First-principles data

calcite CaCO3 | r2SCAN+rVV10 | magnetic moment per formula unit: 0.00 μB
Ti4N3 in R-3m | r²SCAN | magnetic moment per formula unit: 0.00 μB
Tl3Ba7O2 in Cmmm, orthorhombic | r²SCAN | magnetic moment per formula unit: 0.55 μB
Cu4TiS4 in P-43m | r²SCAN | magnetic moment per formula unit: 0.00 μB
SmLiAs in P4/nmm, tetragonal | GGA-PBE (remark: 4f moments left out) | magnetic moment per formula unit: 0.00 μB
Sc5Rh in C2/m | r²SCAN (remark: the magnetic order is undecided) | magnetic moment per formula unit: 0.00 μB
Sc2CoSi2 in C2/m | GGA-PBE | magnetic moment per formula unit: 0.00 μB
MnRb2F5 in P4/mmm, tetragonal | r2SCAN+rVV10 | magnetic moment per formula unit: 0.00 μB
Ir11Gd2B7 in Pm, monoclinic | r²SCAN | magnetic moment per formula unit: 14.26 μB
PdSnSe in P213 | r2SCAN+rVV10 | magnetic moment per formula unit: 0.00 μB
SnMgPr in I4/mmm, tetragonal | r²SCAN (remark: 4f moments left out) | magnetic moment per formula unit: 0.00 μB
Al5CrZr in P4/mmm, tetragonal | r²SCAN | magnetic moment per formula unit: 2.55 μB